DFT results

According to r²SCAN+rVV10, AcAuN (space group C2/m, No. 12) has a volume of the unit cell (Z = 4) of 262.9 Å³.
According to PBE+D3(BJ), MgZnO2 (space group R-3m) has a volume of the conventional unit cell (hexagonal axes) of 116.0 Å³ and a number of atoms in the cell of 12.
At the r2SCAN level, Al3Nb15Sn2 (space group P4_2/m, No. 84) shows a volume of the unit cell of 718.0 Å³, a number of atoms in the cell of 40 and a volume per atom of 17.95 Å³.
At the r2SCAN level, TcZr8 (space group R-3, No. 148) shows a volume of the unit cell (hexagonal axes, 27 atoms) of 597.2 Å³.
According to r2SCAN, As2KLiSi (space group C2/m, No. 12) has a unit cell volume (20 atoms) of 466.2 Å³ and a volume per atom of 23.31 Å³.
At the PET-OMat-S (machine-learned potential) level, Fe6HfSi6 (space group P6/mmm, No. 191) (remark: not the ground state) shows a unit cell volume (Z = 1) of 159.5 Å³.
According to PBE, Mg3O4Zn (space group R-3m, No. 166) has a volume of the unit cell (hexagonal axes) of 234.3 Å³ and a number of atoms in the cell of 24.
According to PET-OMAD-S (machine-learned potential), SeTe5Zn6 (space group P-4m2, No. 115) has a unit cell volume of 324.3 Å³ and a number of formula units Z of 1.
According to r2SCAN, NiAs-type AuSn has a conventional cell volume (Z = 2) of 92.16 Å³.
At the LDA level, AgLa4LiO8 (space group Cmmm, No. 65) shows a unit-cell volume (28 atoms) of 365.1 Å³ and a volume per atom of 13.04 Å³.
At the PBEsol level, La2Ag4CaCd (space group P4/mmm) shows a unit cell volume (8 atoms) of 189.9 Å³.
According to PET-OMat-S (machine-learned potential), LuTlSe2 (space group R-3m) has a conventional cell volume (hexagonal axes, Z = 3) of 341.5 Å³.
According to vdW-DF2, CoSi6Sr (space group P4/mmm, No. 123) has a volume of the unit cell of 144.0 Å³ and a number of atoms in the cell of 8.
At the PBE level, CGe2Sn3 (space group I-4m2, No. 119) shows a volume of the conventional unit cell of 297.9 Å³, a number of formula units Z of 2 and a volume per atom of 24.83 Å³.
At the PET-OMat-S (machine-learned potential) level, Al4Mn (space group Im-3m, No. 229) shows a volume of the conventional unit cell (10 atoms) of 176.8 Å³.
According to r2SCAN, RuAl3 (space group I4/mmm) has a unit cell volume (16 atoms) of 226.7 Å³ and a volume per atom of 14.17 Å³.
According to SevenNet-0 (machine-learned potential), Al3Ca4LiN6 (space group Im-3m, No. 229) has a cell volume V (Z = 2) of 450.3 Å³.
According to MACE-MPA-0 (machine-learned potential), Ir2NiSi2 (space group P-3m1, No. 164) has a conventional cell volume (Z = 1) of 68.63 Å³ and a volume per atom of 13.73 Å³.
At the AM05 level, Ge2Se3Sn (space group P-3m1, No. 164) shows a volume of the conventional unit cell of 138.8 Å³ and a number of atoms in the cell of 6.
According to PBE, wurtzite AlP (space group P6_3mc, No. 186) has a unit cell volume of 83.44 Å³ and a number of atoms in the cell of 4.
According to r2SCAN, BiCsHf2O6 (space group Pmm2, No. 25) has a volume of the unit cell (Z = 1) of 146.5 Å³.
At the LDA level, Cd2SSe (space group R-3m, No. 166) shows a cell volume (hexagonal axes) of 242.6 Å³ and a number of formula units Z of 3.
According to r2SCAN, MgZnSSe (space group P3m1) has a unit cell volume (4 atoms) of 90.77 Å³.
At the r²SCAN+rVV10 level, Ni2ScZn (space group P4/mmm, No. 123) shows a cell volume V (Z = 1) of 53.52 Å³ and a volume per atom of 13.38 Å³.
At the PET-OMat-S (machine-learned potential) level, FePd6Pt (space group P4/mmm) shows a unit cell volume of 119.8 Å³ and a number of formula units Z of 1.
According to PBEsol, Ba3MgCd2O6 (space group C2) has a unit cell volume of 437.9 Å³ and a number of atoms in the cell of 24.
According to r2SCAN, As3Cu4PSr2 (space group P-4m2, No. 115) has a unit cell volume of 181.8 Å³ and a number of formula units Z of 1.
According to SevenNet-0 (machine-learned potential), Cd3Mg2O8Zn3 (space group P3m1, No. 156) has a unit-cell volume (16 atoms) of 224.1 Å³.
At the r2SCAN level, AlSnZn (space group P4/nmm, No. 129) shows a conventional cell volume (6 atoms) of 116.7 Å³.
At the r²SCAN+rVV10 level, AgCrP2Se6 (space group C2/c, No. 15) shows a volume of the conventional unit cell of 932.0 Å³, a number of atoms in the cell of 40 and a volume per atom of 23.30 Å³.
According to r2SCAN, MgNa2SnTe4 (space group I-4, No. 82) (remark: doubtful: it relaxed to a cell whose proportions differ from the given one's by over 8%) has a unit cell volume (16 atoms) of 601.5 Å³.
At the r2SCAN level, Cl3La (space group P6_3/mmc, No. 194) shows a unit cell volume (Z = 2) of 196.2 Å³.